Computed values

H–Si–(μ-O)–Si(O)(O)–OH surface dimer
functional: VASP (PBE, half hole)
ΔE$_B$(O 1s): 1.26 eV
left-atom Si 2p core level shift: 1.33 eV
Si 2p binding energy shift of the right atom: 3.97 eV

YGa$_3$ (Pm$\bar{3}$m)
functional: r²SCAN+rVV10
mass density: 6.55 g/cm^3
decomposition energy ΔE$_d$ (compound minus competing phases): 48 meV per atom
energy of cohesion: 3.92 eV atom⁻¹
density of states at the Fermi energy: 0.43 per eV per atom

AlB2-type YB$_2$ (P6/mmm)
functional: DFT-r2SCAN
remark: without LO-TO splitting
top zone-centre optical mode: 613 cm^-1

CsGaBr3 (Fm-3m)
functional: rev-vdW-DF2
mass density: 4.43 g/cm^3
decomposition energy ΔE$_d$ (compound minus competing phases): 29 meV per atom

LaPd$_2$H$_7$ (P4/mmm)
functional: DFT-PBE
net magnetic moment μ: 0.00 μB per atom

TlBaScBr$_6$ (P2$_1$)
functional: r²SCAN+rVV10
enthalpy of formation: -1.95 eV atom⁻¹

Li2ThCl6 (P-31m)
functional: DFT-r2SCAN
mean atomic volume: 24.3 Å³ per atom

MnFe4Ir8 (Cm)
functional: DFT-r2SCAN
largest atomic magnetic moment: 3.42 μ_B
magnetic polarization J: 0.18 T
magnitude of the spin polarization at the Fermi level: 15 %
energetic preference for ferromagnetism over the lowest-lying alternative ordering: -55 meV per magnetic atom

K2ZnGeO4 (I-4)
functional: DFT-r2SCAN
enthalpy of formation: -1.88 eV atom⁻¹

fluorite-type SrCl$_2$
functional: rSCAN
theoretical band gap: 5.89 eV
measured: band gap 7.5 eV

tetra-auricupride (AuCu)
functional: EAM (force field)
frequency of the lowest Γ-point optical mode (negative values denote imaginary frequencies): 138.5 cm^-1

Zr3Cd (Pm-3m)
functional: DFT-r2SCAN
enthalpy of formation: -0.08 eV atom⁻¹

KPdMoF6 (P4/nmm)
functional: r²SCAN+U
theoretical minimum direct band gap: 1.38 eV

Al$_2$PAs (P$\bar{4}$m2), +4.5% biaxial strain parallel to (001)
functional: DFT-PBEsol
a-axis lattice constant: 4.118 Å
lattice constant c: 5.297 Å
mass density: 2.955 g/cm^3
nearest-neighbor distance averaged over all atoms: 2.435 Å
minimum first-shell distance around P: 2.421 Å
largest P–ligand distance in the first coordination shell: 2.421 Å

Y$_2$MgB$_6$ (R$\bar{3}$m)
functional: MS2
remark: doubtful: it includes the strain energy of another functional's geometry
enthalpy of formation: -0.42 eV atom⁻¹

HfTi$_2$Cr$_3$Ge$_3$ (Pnma)
functional: DFT-r2SCAN
net magnetic moment μ: 0.00 μB per atom

TlSbTe$_2$ (R$\bar{3}$m)
functional: DFT-r2SCAN
enthalpy of formation: -0.25 eV atom⁻¹

ScNi$_4$Au (F$\bar{4}$3m)
functional: DFT-r2SCAN
mass density: 10.23 g/cm^3
decomposition energy ΔE$_d$ (compound minus competing phases): -18 meV per atom
energy of cohesion: 4.72 eV atom⁻¹
density of states at the Fermi energy: 0.85 per eV per atom

Pt$_3$Au (R$\bar{3}$m)
functional: DFT-r2SCAN
mass density: 20.56 g/cm^3
decomposition energy ΔE$_d$ (compound minus competing phases): 30 meV per atom
energy of cohesion: 5.09 eV atom⁻¹
density of states at the Fermi energy: 1.26 per eV per atom

BaSiO$_3$ (Pna2$_1$)
functional: DFT-HSE06
net magnetic moment μ: 0.00 μB per atom

Pb$_2$ZnWO$_6$ (Pmn2$_1$)
functional: DFT-r2SCAN
electronic contribution to the dielectric constant from r2SCAN: 5.64

RbGd$_2$F$_7$ (P$\bar{4}$2$_1$m)
functional: DFT-PBE
net magnetic moment μ: 0.00 μB per atom

CuZnTeI (R3m)
functional: r²SCAN with spin-orbit coupling
proportion of conduction band edge spin polarization along one axis, r2SCAN meta-GGA: 50 %
r2SCAN spin splitting at the conduction band minimum: 1 meV
VB-edge spin splitting Δ$_v$ from r2SCAN: 0.000 meV
energy separation between the valence-band maximum and the split-off band in r2SCAN: 0.469 eV
CBM k-linear spin-splitting strength (r2SCAN+SOC): 0.16 eV Å

CoFeO(AsO$_4$) (C2/c)
functional: a study of an altermagnet's splitting in HSE06 (with r²SCAN's k-mesh correction)
remark: from a coarse k-mesh
average altermagnetic spin splitting (HSE06): 0.077 eV